First-principles data

Crystal; Symmetry; Theory; Result
MgLa3; I4/mmm; r²SCAN; "L* value 87; redness (a*) 0.00; b* value 3; C* (CIELAB color) 3"
AlNb6Sb; Pm-3; r²SCAN; "L* value 80; redness (a*) 2; b* value 0.00; C* (CIELAB color) 2"
Fe5W; P4/mmm; r²SCAN; "L* value 79; redness (a*) 1; b* value 3; C* (CIELAB color) 3"
ZnAgCaBa; F-43m; r²SCAN; "L* value 72; redness (a*) 7; b* value -5; C* (CIELAB color) 8"
Bi4PdRh3Sr2; P-4m2; r2SCAN+rVV10; "L* value 72; redness (a*) 3; b* value 12; C* (CIELAB color) 13"
NiFeY; Imma; r²SCAN; "L* value 80; redness (a*) 1; b* value 4; C* (CIELAB color) 4"
PrLiGe2; Pnma; r²SCAN; "L* value 73; redness (a*) 1; b* value -1; C* (CIELAB color) 1"
Al5Zn3Ba2; P-4m2; r²SCAN; "L* value 81; redness (a*) 0.00; b* value 1; C* (CIELAB color) 1"
La4NiGa12; Im-3m; r²SCAN; "L* value 87; redness (a*) -2; b* value 1; C* (CIELAB color) 2"
Gd3RhAl3Ge2; P-62m; r²SCAN; "L* value 75; redness (a*) 1; b* value 0.00; C* (CIELAB color) 1"
SnPd4Mg; C2/m; r²SCAN; "L* value 79; redness (a*) 1; b* value 10; C* (CIELAB color) 10"
LaAuIn; P-62m; r²SCAN; "L* value 81; redness (a*) -2; b* value 5; C* (CIELAB color) 5"
Pt2PdCo5; I4/mmm; r²SCAN; "L* value 85; redness (a*) -1; b* value 2; C* (CIELAB color) 2"
BiAlPd6; P4/mmm; r²SCAN; "L* value 85; redness (a*) -1; b* value 1; C* (CIELAB color) 2"
InAu8Mg2; Immm; r²SCAN; "L* value 90; redness (a*) -1; b* value 6; C* (CIELAB color) 6"
TaScC; Pmmn; r²SCAN; "L* value 73; redness (a*) 4; b* value 7; C* (CIELAB color) 9"
Ag3Ga3Al2; C2/m; r²SCAN; "L* value 87; redness (a*) 0.00; b* value -2; C* (CIELAB color) 2"
Al4Ag6Ca; P-6m2; r²SCAN; "L* value 86; redness (a*) 2; b* value 5; C* (CIELAB color) 5"
Al7Ga4Y3; C2/m; r²SCAN; "L* value 84; redness (a*) 0.00; b* value 1; C* (CIELAB color) 1"
Au9AgPd2; P4/mmm; r²SCAN; "L* value 80; redness (a*) 1; b* value 2; C* (CIELAB color) 2"
Ga9Ir2Sc3; Immm; r²SCAN; "L* value 80; redness (a*) -2; b* value 3; C* (CIELAB color) 4"
BiInMg14; P-6m2; r²SCAN; "L* value 94; redness (a*) 0.00; b* value 0.00; C* (CIELAB color) 0.00"
DyPdIn; P-62m; r²SCAN; "L* value 75; b* value -1; C* (CIELAB color) 3"
ZnRu2Y2; Immm; r²SCAN; "L* value 77; redness (a*) 3; b* value -3; C* (CIELAB color) 4"